Calculated properties

Compound; Space group; Theory; Result
SrGa2 intermetallic; P6/mmm, hexagonal; r²SCAN; "CIELAB lightness L* 72; a* (CIELAB colour) 13; CIELAB yellow-blue coordinate b* 11; CIE 1976 a,b chroma 17"
rubidium neptunium tungsten oxide RbNpWO6; Imma, orthorhombic; r2SCAN shifted to the HSE06 gap; "calculated energy difference ΔE (absorption onset minus band gap) 0.14 eV; energy at which direct absorption first reaches 10 per micrometre 2.53 eV; direct contribution to the absorption coefficient at 589 nm 0.00 per μm; η_max of an ideal 0.5 μm thick solar cell (direct transitions only) 16.2 %"